r2SCAN run on Li2RuO3 in C2/m, No. 12 finished: unit cell volume (24 atoms) = 203.4 Å³
HSE06 run on Ga2In3N5 in I4/mmm, No. 139 finished: volume of the conventional unit cell (20 atoms) = 227.9 Å³
BEEF-vdW run on Mg6La4CuAg in Fmm2, No. 42 finished: unit cell volume (48 atoms) = 1304 Å³
r2SCAN+U run on Ag2VF8 in P-1, No. 2 finished: unit cell volume (Z = 1) = 165.3 Å³